DFT results

Task: estimate the PBEsol result for As1 Ga5 N4 (I-4m2, #119).
Answer: C33 193.8 GPa, C44 88.21 GPa, Poisson's ratio νH in the Hill approximation 0.297, calculated Vickers hardness (empirical relation) 10.48 GPa, isotropic aggregate VP 6.311 km/s and transverse acoustic velocity vT in polycrystalline form 3.394 km/s

Task: estimate the MS2 result for chalcopyrite ZnSiP2 (I-42d, #122).
Answer: C33 152 GPa, C44 77.8 GPa and C66 76.1 GPa

Task: estimate the PBEsol result for C1 Hf1 N3 Zr3 (I4mm, #107).
Answer: C33 561.8 GPa, C44 144.2 GPa, Poisson's ratio νH in the Hill approximation 0.231, isotropic aggregate VP 7.500 km/s, transverse acoustic velocity vT in polycrystalline form 4.438 km/s and Debye temperature from elastic wave velocities 640.5 K

Q: What does HSE06 give for FrKNaSb (P-3m1)?
A: The C33 is 6.07 GPa, the C44 is 6.76 GPa, the Poisson's ratio νH in the Hill approximation is 0.203, the isotropic aggregate VP is 2.108 km/s, the transverse acoustic velocity vT in polycrystalline form is 1.287 km/s and the Debye temperature from elastic wave velocities is 119.6 K.